monoclinic Se2Br (space group No. 12) | PET-MAD-S 1.6+D3(BJ) (machine-learned potential) | lowest zone-center optical phonon frequency (negative if imaginary): 36.04 cm⁻¹
orthorhombic GaAlIn2SbAs3 (space group No. 25) | HSE06 | lowest zone-center optical phonon frequency (negative if imaginary): 55.87 cm⁻¹
tetragonal Sr4BiTe2Br (space group No. 139) | GAM | lowest zone-center optical phonon frequency (negative if imaginary): 44.02 cm⁻¹
cubic CdSnF6 (space group No. 225), keeping the CaSnF6 lattice | r2SCAN | lowest zone-center optical phonon frequency (negative if imaginary): 17.23 cm⁻¹ | average high-frequency dielectric constant: 1.988 | long-wavelength refractive index n_∞ averaged over polarisation directions: 1.410 | signed birefringence (n_ε − n_ω): 0.000
tetragonal AgCuAsO4 (space group No. 82), +3% shear deformation between [100] and [001] | HSE06 | lowest zone-center optical phonon frequency (negative if imaginary): 65.56 cm⁻¹
monoclinic Mg3Zn3S2Te3Se (space group No. 8), +1% strain applied along the [010] axis | r2SCAN | lowest zone-center optical phonon frequency (negative if imaginary): 41.35 cm⁻¹ | average high-frequency dielectric constant: 5.603 | long-wavelength refractive index n_∞ averaged over polarisation directions: 2.367
monoclinic InAl2GaP2Sb2 (space group No. 6) | PET-OMAD-S (machine-learned potential) | lowest zone-center optical phonon frequency (negative if imaginary): 43.63 cm⁻¹
trigonal Sr2CoZnO2Se2 (space group No. 156) | SevenNet-0 (machine-learned potential) (remark: not the ground state) | lowest zone-center optical phonon frequency (negative if imaginary): 46.68 cm⁻¹